DFT results

Crystal & Space group & Method & Remark & Result \\
\hline
LaAsP₄ & P2₁/m, #11 & DFT (r2SCAN) & - & density 4.05 g/cm³; energy above competing phases 4 meV/atom; cohesive energy 4.06 eV/atom \\
half-Heusler YPtSb & - & DFT (r2SCAN) & - & density 9.44 g/cm³; energy above competing phases -173 meV/atom; cohesive energy 5.47 eV/atom \\
V7Cr & I4/mmm & DFT (r2SCAN) & elastically unstable & density 6.52 g/cm³ \\
cubic Rb₂KGaF₆ & - & DFT (r2SCAN) & - & density 3.85 g/cm³; energy above competing phases -16 meV/atom; cohesive energy 4.11 eV/atom \\
CsYIr₄Ge₂Si₂ & P4/mmm, #123 & DFT (r2SCAN) & - & density 9.54 g/cm³; energy above competing phases 21 meV/atom; cohesive energy 5.82 eV/atom; states at Fermi level 0.35 per eV per atom \\
RbLiMnTe₂ & I4̄m2, #119 & r2SCAN+rVV10 & - & density 4.44 g/cm³; energy above competing phases -25 meV/atom; cohesive energy 3.24 eV/atom \\
Cs₃AgTe & P4/nmm, #129 & DFT (r2SCAN) & - & density 3.92 g/cm³; cohesive energy 2.12 eV/atom \\
amorphous Al82Ta18 oxide & - & r2SCAN+rVV10 & a learned potential made the glass & density 4.552 g/cm³; Young's modulus 147.941 GPa; mean coordination of the cations 4.832; mean bond length 1.848 Å; formation energy -3.166 eV/atom \\
AlCrF6 & R-3 & r2SCAN+U & - & density 3.58 g/cm³; energy above competing phases 6 meV/atom \\
amorphous Si53Sr39Ti8 oxide & - & a learned potential & - & density 3.327 g/cm³; number density 66.481 atoms/nm³; mean coordination of the cations 5.215 \\
WP4 & C2/c & DFT (r2SCAN) & - & density 6.28 g/cm³; cohesive energy 4.60 eV/atom; states at Fermi level 0.08 per eV per atom \\
a-Ge₂₈.₁Pb₇.₉O₆₄ & - & r2SCAN+rVV10 & a learned potential made the glass & density 5.01 g/cm³ \\
Sr₃FeVReO₉ & P3̄m1, #164 & DFT (r2SCAN) & - & density 6.50 g/cm³; energy above competing phases 41 meV/atom; cohesive energy 5.81 eV/atom; states at Fermi level 0.28 per eV per atom \\
Pd₅Au & P4/mmm, #123 & DFT (r2SCAN) & - & density 13.15 g/cm³; mean distance to the nearest neighbour 2.763 Å; lattice constant a 2.791 Å; lattice constant c 11.82 Å; mean distance from the Pd site to its 12 nearest neighbours 2.782 Å \\
La3AlTe6 & Cmc21 & r2SCAN+rVV10 & - & density 5.61 g/cm³; energy above competing phases 30 meV/atom; cohesive energy 4.66 eV/atom \\
AuAlWO₆ & P222, #16 & DFT (r2SCAN) & - & density 8.31 g/cm³; energy above competing phases 72 meV/atom; cohesive energy 5.47 eV/atom \\